Computed values

| compound | space group | theory | conventional cell volume (9 atoms) [Å³] |
|---|---|---|---|
| GeSb2O6 | P312 | r2SCAN+D4 | 110.2 |